Calculated properties

With r2SCAN+DMFT at 600 K with a fixed double counting, paramagnetic, we obtain for Ti4AlBi2 (space group I4/mcm) a paramagnetic DMFT band gap of 0.0 eV, a m*/m_band (DMFT) of 1.46, a DMFT Sommerfeld coefficient per mole of formula units of 36.1 mJ/(mol K²), a maximum DMFT instantaneous local moment √⟨m_z²⟩ of 1.68 μB and a largest long-time local moment (z component, paramagnetic DMFT) of 0.41 μB.
With r2SCAN+DMFT at 600 K with a fixed double counting, paramagnetic, we obtain for ScMnC2 (space group Amm2) (double counting: fixed, bands: r2scan, kelvin: 600) a paramagnetic DMFT band gap of 0.0 eV, a largest long-time local moment (z component, paramagnetic DMFT) of 0.86 μB and a maximum DMFT instantaneous local moment √⟨m_z²⟩ of 2.11 μB.
With r2SCAN+DMFT at 600 K, paramagnetic, we obtain for Sr7Tc8O24 (space group P-4m2) (double counting: following, bands: r2scan, kelvin: 600) a paramagnetic DMFT band gap of 0.0 eV, a long-lived local magnetic moment (DMFT) of 1.91 μB and a DMFT local moment μ_loc (instantaneous) of 2.4 μB.